tetragonal Mo3ZrN3 (space group P4mm)
functional: DFT (r2SCAN)
volume of the conventional unit cell (7 atoms): 81.27 Å³